Formula & Symmetry & Method & Result \\
\hline
Sc2MnAlC & P4/mmm & r2SCAN & mean-field ordering temperature 1780 K; magnon bandwidth 363 meV; highest magnon speed 120 km/s \\
RhPt$_2$Au & No. 166 & r2SCAN & mean-field ordering temperature 746 K; Weiss constant θ 687 K; magnon bandwidth 818 meV \\